Simulation summary

[DFT (r2SCAN)] orthorhombic NiCuAl (Cmcm): density of states at the Fermi energy = 0.26 per eV per atom
[DFT (r2SCAN)] tetragonal PbCeV2O8 (I-4m2): K/μ = 3.28, longitudinal sound velocity = 5.36 km/s, S-wave velocity VS = 2.50 km/s, average sound velocity = 2.81 km/s, θ_Debye = 343 K, minimum lattice thermal conductivity = 0.97 W/mK
[DFT (r2SCAN)] orthorhombic Sc5Sb (Cmmm): CIELAB lightness L* = 72, a* value = 2, CIELAB b* = 4, colour coordinate C* (CIELAB) = 5
[r2SCAN and r2SCAN+rVV10] monoclinic TlTbP2Se6 (P21): highest LO frequency of the IR-active modes = 507 cm⁻¹
[r2SCAN+rVV10] monoclinic Sc6Bi5Te (C2/m): elastic modulus c11 = 117 GPa, elastic modulus c12 = 35.5 GPa, elastic modulus c13 = 48.1 GPa, elastic modulus c22 = 116 GPa, elastic modulus c23 = 48.0 GPa, elastic modulus c33 = 104 GPa
[DFT (r2SCAN)] orthorhombic Zr3RuN (Cmcm): bare plasma frequency ωpl = 2.63 eV, Fermi velocity vF (rms) = 2.26 ×10⁵ m/s, ρλ = 18.1 ×10⁻¹⁶ Ω m², minimum unscreened plasma frequency = 1.73 eV, largest intraband plasma frequency = 3.44 eV, figure of merit ρλ along the optimal transport axis = 11.5 ×10⁻¹⁶ Ω m²
[r2SCAN shifted to the HSE06 gap] monoclinic Ba2RuF8 (C2/m): index of refraction along b at a wavelength of 589 nm = 1.52, 589 nm refractive index for polarization 48° off the c-axis = 1.55, principal refractive index at 589 nm (28° from a) = 1.59
[HISS] FePdS2 (P-6m2), at 4 GPa: total magnetic moment per atom = 0.77 μB per atom
[DFT (r2SCAN)] cubic LaYB12 (Fm-3m): density of states at the Fermi energy = 0.12 per eV per atom
[DFT (r2SCAN)] monoclinic Mg4Pd2In3 (C2/m): real relative permittivity (n² − k²) at 633 nm = -13, Im(ε) at 633 nm = 20
[DFT (r2SCAN)] triclinic CsSc22C17 (P-1): bulk modulus B = 109 GPa
[DFT (r2SCAN)] UCuP2 (I4/mmm): U magnetic moment = 2.07 μB
[DFT (r2SCAN)] hexagonal Ta4Zn3 (P6/mmm): E_f = -0.13 eV per atom
[hybrid DFT (HSE06)] tetragonal AlB2N3 (P-4m2), at 4.5 GPa: cell volume per atom = 7.1 Å^3/atom
[r2SCAN+rVV10] trigonal Pt2IrTe6 (P-31m): ε2 at 3 eV excluding the intraband (Drude) term = 15, ε2 at 5 eV excluding the intraband (Drude) term = 6.9
[DFT (r2SCAN)] cubic MoSBr (F-43m): bulk modulus B = 58 GPa
[DFT (r2SCAN)] tetragonal HfZrIn2 (P4/mmm): E_f = -0.34 eV per atom
[r2SCAN+rVV10 with HSE06 band edges] R-3m CaCN2(01-12)/Fm-3m ZrO2(111) interface: valence band offset (CaCN2 relative to ZrO2) = 1.21 eV, conduction band offset (CaCN2 relative to ZrO2) = 1.07 eV
[r2SCAN+rVV10] hexagonal BiNbSe4 (P63/mmc) (remark: the magnetic order is undecided): maximum local moment m_max = 0.58 μB, saturation magnetic polarisation Js = 0.00 T, spin polarization ratio at the Fermi energy (absolute value) = 0.00 %, min(E_non-FM) − EFM = -1 meV per magnetic atom
[r2SCAN+rVV10] monoclinic InAlSe3 (C2/m): exfoliation energy = 17.3 meV Å⁻², E_exf per atom = 44 meV atom⁻¹, monolayer ionization energy = 6.65 eV, single-layer electron affinity = 4.99 eV
[DFT (r2SCAN)] orthorhombic Ag2MgI4 (Cmmm) (remark: without LO-TO splitting): highest phonon wavenumber at q = 0 (without LO–TO splitting) = 218 cm⁻¹
[r2SCAN with HSE06 band edges] Ba(ClO3)2·H2O (C2/c), N on O's site, site 8f at 0.12 0.36 0.12: zero-phonon line for electron capture in charge state 0 = 4.20 eV, average phonon energy for electron capture in charge state 0 = 90 meV, PL band maximum ħω_max for radiative capture of a CBM electron in charge state 0 = 2.96 eV, spectral width of the emission at T = 300 K (e⁻ capture, initial q = 0) = 0.81 eV
[r2SCAN+rVV10] a-Si-Zn-Y-Na-O (cation ratio Si:Zn:Y:Na = 59:23:11:7) (remark: a learned potential made the glass; this method failed its lab check; its conductivities tend to be low): thermal conductivity (Allen-Feldman, 300 K) = 0.673 W/mK, Dth at 300 K = 0.338 mm²/s
[r2SCAN shifted to the HSE06 gap] cubic LiTl3F6 (Fm-3m): refractive index extrapolated to infinite wavelength = 1.82, electronic dielectric constant = 3.29, refractive index at a wavelength of 589 nm = 1.86, Abbe value = 27, lowest photon energy with direct absorption coefficient α_dir ≥ 1 μm⁻¹ = 4.31 eV, calculated onset–gap separation (E_onset − E_gap) = 0.01 eV